- monoclinic Co1 Fe3 Ni5 Pt1 (Pm, #6): r²SCAN net spin moment 1.45 μ_B/atom
- monoclinic Ag2 Se2 Te1 (C2/m, #12): r2SCAN+rVV10 net spin moment 0.00 μ_B/atom
- hexagonal Co3 Mg1 P4 Ru3 (P-6m2, #187): r²SCAN net spin moment 0.00 μ_B/atom
- hexagonal Cu1 La3 Se7 Sn1 (P63, #173): HSE net spin moment 0.00 μ_B/atom
- orthorhombic Fe2 O5 Ti1 (Cmcm, #63): r2SCAN+U net spin moment 0.00 μ_B/atom
- monoclinic C2 Sr5 Te1 (P2/c, #13): r²SCAN (remark: the magnetic order is undecided) net spin moment 0.03 μ_B/atom
- inverse spinel CuFe2O4 (Imma, #74): r2SCAN+rVV10 net spin moment 0.14 μ_B/atom; vs experiment: CuFe2O4 (spinel, Fd-3m): saturation moment per atom = 0.186 μB (0 K)
- La8CoPd2 (C2/m): r²SCAN net spin moment 0.08 μ_B/atom